## Zn12AuMg16 (Cm, No. 8)
r2SCAN results
minimum Zn–Zn interatomic distance: 2.56 angstrom
nearest-neighbour bond length d(Mg–Au): 2.75 angstrom
nearest-neighbour bond length d(Mg–Zn): 2.75 angstrom
minimum Mg–Mg interatomic distance: 2.94 angstrom

## CsTlHgS2 (P2/c)
r²SCAN+rVV10 results
electron DOS effective mass: 0.39 mₑ
effective conduction band density of states (300 K): 6e+18 cm⁻³
energy distance from the lowest conduction band to the next: 0.21 eV
hole mass: 2.2 mₑ
density of states effective mass of holes: 2.5 mₑ
effective density of states in the valence band at room temperature: 1e+20 cm⁻³

## La7Cu3 (P63mc)
r2SCAN results
nearest-neighbour bond length d(La–Cu): 2.99 angstrom

## CuNi6W (P4/mmm, No. 123)
r2SCAN results
Im ε_inter at ħω = 3 eV: 18
Im ε_inter at ħω = 5 eV: 6.9

## (101)-oriented Pd2YSi2 surface (I4/mmm, No. 139), outermost layer Y, subsurface Pd and, on the other side, outermost layer Pd, subsurface Si
r2SCAN results
averaged surface energy E_surf: 1.66 J/m²
mean direction-averaged surface stress (tensile positive): 0.8 N/m

## Ba3Cu4Ga2 (C2/m)
r2SCAN results
mean atomic volume: 25.4 Å³ per atom

## MnV2 (Cmcm, No. 63)
r2SCAN results
plasma energy ħω_p: 4.77 eV
√⟨v_F²⟩: 4.64 ×10⁵ m/s
interconnect figure of merit ρλ: 10.8 ×10⁻¹⁶ Ω m²
min. plasma freq.: 3.54 eV
ω_p,max: 5.37 eV
ρλ product along the best axis: 8.47 ×10⁻¹⁶ Ω m²

## Bi3CuY5 (P-62m, No. 189)
r²SCAN+rVV10 results
yttrium 4d density of states at the Fermi energy per eV per yttrium atom: 1.06
copper 3d density of states at the Fermi energy per eV per copper atom: 0.082
bismuth 6s density of states at the Fermi energy per eV per bismuth atom: 0.013
bismuth 6p density of states at the Fermi energy per eV per bismuth atom: 0.090

## Ga2Zr5C3 (C2/m, No. 12), Hf replacing Zr (HfZr) (site 1 of 3), 1 in 15
r²SCAN+SOC results
density of states within about 0.4 eV of the Fermi energy: 0.294 states/eV per atom

## Nb6Al2MgC3 (Cc, No. 9)
r2SCAN results
mean atomic volume: 14.9 Å³ per atom

## Zn2NaCs3Cl8 (P-3m1, No. 164)
r²SCAN+rVV10 results
m_e*: 0.44 mₑ

## TiAs2O7 (titanium pyroarsenate) (C2/c, No. 15)
r2SCAN results
largest phonon frequency in the Brillouin zone: 1020 cm⁻¹
maximum longitudinal phonon frequency at the Gamma point: 1013 cm⁻¹
centroid of the phonon DOS: 425 cm⁻¹
Debye temperature from the mean phonon frequency: 814 K
maximum phonon gap: 139 cm⁻¹
zero-point energy: 79.0 meV/atom